Calculated properties

Formula & Space group & Method & Remark & σ/τ (undoped, 300 K) [×10¹⁸ per Ω m s] & σ/τ (undoped, 600 K) [×10¹⁸ per Ω m s] & σ/τ (undoped, 900 K) [×10¹⁸ per Ω m s] \\
\hline
CaAl$_2$Si$_2$ & P$\bar{3}$m1, No. 164 & r²SCAN+SOC & The undoped crystal's own electrons and holes change the coefficient by 10 μV/K or more up to 10²⁰ per cm³ at 300 K, up to 10²⁰ at 600 K and up to 10²¹ at 900 K, and the second set's often at heavier doping and lower temperature too. Those values, of which some even have their sign reversed, hang on the overlap, and on giving electrons and holes the same relaxation time. r2SCAN can close a real gap. HSE06 gives these bands no gap & 37 & 43 & 51 \\